Simulation summary

r2SCAN gives bismuth copper oxysulfide (BiCuOS) (space group P4/nmm) a vibrational entropy at 50 K of 21.2 J/(mol K), a vibrational entropy at 100 K of 54.0 J/(mol K), a vibrational entropy at 200 K of 104.0 J/(mol K), a vibrational entropy at 298 K of 138.8 J/(mol K), a vibrational entropy at 600 K of 204.8 J/(mol K) and a vibrational entropy at 1000 K of 255.2 J/(mol K).
r2SCAN gives ThMgZn4 (space group P6/mmm) an energy above the ground-state hull of 0.0 meV atom⁻¹, a cohesive energy of 2.55 eV per atom, a D(E<sub>F</sub>) of 0.40 per eV per atom, an unrenormalised electronic heat capacity coefficient of 5.70 mJ/(mol K²), a theoretical density of 7.55 g cm⁻³ and a SOC-corrected formation energy of -0.294 eV per atom.
r2SCAN+rVV10 predicts that amorphous germanium-selenium-sulfur (40 at.% Ge, 39 at.% Se and 21 at.% S) (remark: a learned potential made the glass) has a S<sub>vib</sub>(300 K) of 4.46 k_B per atom and a vibrational zero-point energy of 31.6 meV atom⁻¹.
PBEsol+DMFT gives Cu3TeF8 (space group C222) an electronic specific heat coefficient of 45.34 mJ/(mol K²).
r2SCAN predicts that SrAg6O4 (space group Pnna) has a vibrational entropy at 50 K of 76 J/(mol K), a vibrational entropy at 100 K of 172 J/(mol K), a vibrational entropy at 200 K of 306 J/(mol K), a vibrational entropy at 298 K of 398 J/(mol K), a vibrational entropy at 600 K of 579 J/(mol K) and a vibrational entropy at 1000 K of 716 J/(mol K).
PBEsol, harmonic gives CuAu-ordered Ga2SbAs (space group P-4m2) (element: Sb) a ratio of upper to lower edge frequency of the lowest phonon band gap (PBEsol, 1 if no gap) of 1, a PBEsol zero-point energy of 29.2 meV atom⁻¹, a PBEsol vibrational entropy S<sub>vib</sub> at 298 K of 145.2 J/(mol K), a phonon band centre of the Sb sublattice (DFT-PBEsol) of 131 cm-1, an average force constant of the Sb atoms from DFT-PBEsol of 160 N/m and a DFT-PBEsol per-axis ⟨u²⟩^(1/2) of Sb at T = 0 K of 0.0387 Å.
PBEsol+DMFT gives Ba<sub>3</sub>NiRu<sub>2</sub>Ir<sub>3</sub>As<sub>6</sub> (space group F222) (-1.2% (100) biaxial strain) an electronic specific heat coefficient of 21.12 mJ/(mol K²).
r2SCAN+rVV10 predicts that monoclinic RbK2Na2As4 (space group C2/m) has an energy above the ground-state hull of 0.0 meV atom⁻¹, a cohesive energy of 2.49 eV per atom, a D(E<sub>F</sub>) of 0.14 per eV per atom, an unrenormalised electronic heat capacity coefficient of 2.97 mJ/(mol K²) and a theoretical density of 3.15 g cm⁻³.